{"compound": "AuAsTe₄", "space_group": "C2/m", "method": "r2SCAN+rVV10", "bulk modulus [GPa]": 66}
{"compound": "Na₂BiSbSe₄", "space_group": "C2", "method": "r2SCAN meta-GGA", "bulk modulus [GPa]": 24}